DFT results

formula; space group; method; (ρλ)_avg over directions [10⁻¹⁶ Ω m²]; product of resistivity and electron mean free path in the ab plane [10⁻¹⁶ Ω m²]; ρλ along the c-axis [10⁻¹⁶ Ω m²]; Poisson's ratio (Hill); polycrystalline longitudinal sound velocity [km s⁻¹]; aggregate shear-wave velocity V_S [km s⁻¹]
NbHfC2; P4/mmm; r2SCAN meta-GGA; 10.25; 10.96; 9.085; 0.202; 7.305; 4.465
HfTaC; R3m; DFT (PBEsol); 10.32; 12.26; 7.840; 0.369; 4.413; 2.008
Mo2CSi; P-6m2; r2SCAN meta-GGA; 15.16; 19.36; 10.58; 0.259; 7.846; 4.474
CuRuTa2; P4mm; DFT (PBEsol); 14.50; 13.21; 18.02; 0.328; 4.979; 2.520